DFT results

CaNiAl4 (space group Cmcm, #63) was studied in DFT-r2SCAN, where its unit cell volume (Z = 4) equals 418.3 Å³ and its volume per atom equals 17.43 Å³. Zr2TaWC4 (space group R-3m, #166) was studied in DFT-r2SCAN, where its cell volume (hexagonal axes) equals 281.5 Å³ and its number of formula units Z equals 3. Within DFT-PBE, VTaC2 (space group P4/mmm, #123) is found to have a unit cell volume (Z = 1) of 41.25 Å³ and a volume per atom of 10.31 Å³. Within MACE-MPA-0 (machine-learned potential), simple cubic Si is found to have a cell volume V of 15.96 Å³, a number of atoms in the cell of 1 and a volume per atom of 15.96 Å³. Within DFT-r2SCAN, PbTiO3 (space group Imma, #74) is found to have a volume of the unit cell (Z = 4) of 243.6 Å³ and a volume per atom of 12.18 Å³. Within r2SCAN+rVV10, Na3LaBr6 (space group C2) is found to have a unit-cell volume of 629.8 Å³, a number of formula units Z of 2 and a volume per atom of 31.49 Å³. BiIn2SbTe6 (space group Pm, #6) was studied in r2SCAN+D4, where its unit cell volume equals 330.3 Å³ and its number of formula units Z equals 1. Within DFT-PBEsol, In3GaSb2P2 (space group Cmm2, #35) is found to have a unit-cell volume of 452.2 Å³ and a number of atoms in the cell of 16. Pt2Ni2GeSi (space group P4mm, #99) was studied in DFT-PBEsol, where its unit cell volume (6 atoms) equals 77.83 Å³ and its volume per atom equals 12.97 Å³. eitelite Na2MgC2O6 was studied in DFT-PBEsol, where its unit-cell volume (hexagonal axes, 33 atoms) equals 344.8 Å³. Within DFT (LDA), ZnBeSeTe (space group P3m1, #156) is found to have a conventional cell volume of 258.6 Å³, a number of atoms in the cell of 12 and a volume per atom of 21.55 Å³. Within DFT-PBE, PdNiSi2 (space group Pmm2) (remark: doubtful) is found to have a conventional cell volume of 158.0 Å³ and a number of atoms in the cell of 12.